| compound | functional | remark | highest vibrational frequency at Γ including longitudinal-transverse optical splitting [1/cm] |
|---|---|---|---|
| AlNb₂C MAX phase | HSE06 | the same as without the splitting, since it is a metal in HSE06 | 665 |
| normal spinel Al₂MgO₄ | r²SCAN | - | 857 |
| YAG (Al₅Y₃O₁₂) | PBE0 | - | 871 |
| rock salt CrN | optB86b-vdW | the same as without the splitting, since it is a metal in optB86b-vdW | 545 |
| wolframite-type WZnO₄ | HSE06 | - | 927 |